DFT results

When Cu2SnSTeSe (space group No. 4) is calculated with DFT-LDA (remark: doubtful: it includes the strain energy of another functional's geometry), the enthalpy of formation is -0.15 eV/atom.

We ran r2SCAN meta-GGA on low clinoenstatite MgSiO3 and found that its enthalpy of formation is -2.96 eV/atom. In experiments on it, the formation enthalpy is -1548.9 kJ/mol, or -3.2107 eV/atom (clinoenstatite, 298.15 K, HF solution calorimetry).

When Ba3CaMg (space group Pm-3m) is calculated with r2SCAN meta-GGA, the enthalpy of formation is 0.04 eV/atom.

We ran GGA-PBEsol on Fe3Co2Pd (space group No. 123) and found that its enthalpy of formation is 0.00 eV/atom.

When ScZrRuFe (space group F-43m) is calculated with HSE06 hybrid DFT, the enthalpy of formation is -0.28 eV/atom.

When H3PO4 (space group No. 14) is calculated with BEEF-vdW, with its ensemble's spread, the enthalpy of formation is -1.46 eV/atom. Experiment gives it a formation enthalpy of -1279 kJ/mol (monoclinic).

When Nb3Mn8Zn (space group No. 8) is calculated with r2SCAN meta-GGA, the enthalpy of formation is 0.04 eV/atom.

We ran r2SCAN meta-GGA on Zr3Fe4Ge2Si2 (space group Immm) and found that its enthalpy of formation is -0.58 eV/atom.

We ran HSE06 hybrid DFT on TaCo4Al3 (space group P4/mmm) and found that its enthalpy of formation is -0.32 eV/atom.

When K4In3RuO8 (space group R-3m) is calculated with r2SCAN meta-GGA, the enthalpy of formation is -1.65 eV/atom.

We ran r2SCAN meta-GGA on Zr8Pd3Ag (space group No. 123) and found that its enthalpy of formation is -0.39 eV/atom.

We ran r²SCAN+rVV10 on Ba2Ag (space group No. 166) and found that its enthalpy of formation is -0.09 eV/atom.

We ran r2SCAN meta-GGA on Y5Ir4Zn (space group No. 123) and found that its enthalpy of formation is -0.79 eV/atom.

When Au2CdGeS4 (space group No. 31) is calculated with PET-MAD-S 1.6 (machine-learned potential), the enthalpy of formation is -0.33 eV/atom.

We ran r2SCAN meta-GGA on NbGa3C6 (space group No. 221) and found that its enthalpy of formation is 0.94 eV/atom.

When SrSiF6 (space group No. 166) is calculated with PBE0, the enthalpy of formation is -3.68 eV/atom.

When BaPdNiGa (space group No. 160) is calculated with MACE-MPA-0 (machine-learned potential), the enthalpy of formation is -0.48 eV/atom.

We ran RPA@PBEsol on CoPtAs (space group No. 216) (remark: doubtful: it includes the strain energy of another functional's geometry) and found that its enthalpy of formation is -0.06 eV/atom.

We ran r2SCAN meta-GGA on HfCoGe (space group No. 62) and found that its enthalpy of formation is -0.64 eV/atom.

We ran r2SCAN meta-GGA on BiTeO4F (space group No. 12) and found that its enthalpy of formation is -1.26 eV/atom.

When Na3CrMo2O6 (space group C2/m) is calculated with vdW-DF-C09 (remark: not the ground state; doubtful: it includes the strain energy of another functional's geometry), the enthalpy of formation is -2.01 eV/atom.

We ran r2SCAN meta-GGA on La6Ir2Pt (space group P-31m) and found that its enthalpy of formation is -0.73 eV/atom.

When MgPd2PtO6 (space group No. 65) is calculated with r2SCAN meta-GGA, the enthalpy of formation is -1.06 eV/atom.

We ran r2SCAN meta-GGA on TaIrAl (space group No. 189) and found that its enthalpy of formation is -0.72 eV/atom.

We ran vdW-DF3-opt2 on Bi2Hg3S2Cl8 (space group No. 12) and found that its enthalpy of formation is -0.86 eV/atom.

When SbAlNP (space group No. 17) is calculated with HSE06 hybrid DFT (remark: doubtful: it includes the strain energy of another functional's geometry), the enthalpy of formation is -0.06 eV/atom.

When SrLa2S2H4 (space group No. 139) is calculated with HSE06 hybrid DFT, the enthalpy of formation is -1.37 eV/atom.

We ran r2SCAN meta-GGA on Ca2Pd3CuSi4 (space group No. 115) and found that its enthalpy of formation is -0.66 eV/atom.

When Sr4PtBO3N (space group No. 129) is calculated with r²SCAN+rVV10, the enthalpy of formation is -2.24 eV/atom.

When Ca2MgMoO6 (space group No. 12) is calculated with r2SCAN meta-GGA, the enthalpy of formation is -2.87 eV/atom.

When Ba2TiOF6 (space group No. 9) is calculated with r2SCAN meta-GGA, the enthalpy of formation is -3.99 eV/atom.

We ran r²SCAN+rVV10 on Sb2Se2S (space group No. 62) and found that its enthalpy of formation is -0.30 eV/atom.